crystal; space group; theory; result
Ca5Si2Sb; I4/mcm, No. 140; DFT-r2SCAN; "average partial charge on calcium by Bader partitioning 1.31 e; average partial charge on silicon by Bader partitioning -1.98 e; average partial charge on antimony by Bader partitioning -2.28 e"
HfI3; P63/mcm; r2SCAN+rVV10; "average partial charge on hafnium by Bader partitioning 1.69 e; average partial charge on iodine by Bader partitioning -0.56 e"
Cr(Se2O5)(HSeO3); Pnma, No. 62; r2SCAN+U; "average partial charge on chromium by Bader partitioning 1.94 e; average partial charge on hydrogen by Bader partitioning 0.62 e; average partial charge on selenium by Bader partitioning 2.10 e; average partial charge on oxygen by Bader partitioning -1.11 e"
RbU2O5F; P4/mmm; r2SCAN+U; "average partial charge on rubidium by Bader partitioning 0.84 e; average partial charge on uranium by Bader partitioning 2.91 e; average partial charge on oxygen by Bader partitioning -1.18 e; average partial charge on fluorine by Bader partitioning -0.75 e"
Pd2Ag5Ga; Pbam; DFT-r2SCAN; "average partial charge on palladium by Bader partitioning -0.31 e; average partial charge on silver by Bader partitioning 0.02 e; average partial charge on gallium by Bader partitioning 0.51 e"
W3PdB3; Cmcm, No. 63; DFT-r2SCAN; "average partial charge on tungsten by Bader partitioning 0.88 e; average partial charge on palladium by Bader partitioning -0.62 e; average partial charge on boron by Bader partitioning -0.67 e"
BaCuSiTe3; Pc; r2SCAN+rVV10; "average partial charge on barium by Bader partitioning 1.42 e; average partial charge on copper by Bader partitioning 0.16 e; average partial charge on silicon by Bader partitioning 0.66 e; average partial charge on tellurium by Bader partitioning -0.74 e"
C7H12O10PbS; P-1, No. 2; r2SCAN+rVV10; "average partial charge on lead by Bader partitioning 1.56 e; average partial charge on hydrogen by Bader partitioning 0.50 e; average partial charge on carbon by Bader partitioning 0.30 e; average partial charge on oxygen by Bader partitioning -1.31 e; average partial charge on sulfur by Bader partitioning 3.37 e"